Compound, Space group, Method, T_c (aniso. Eliashberg) [K]
Y2SCl2, "R-3m, #166", anisotropic Eliashberg theory in PBEsol, 1.6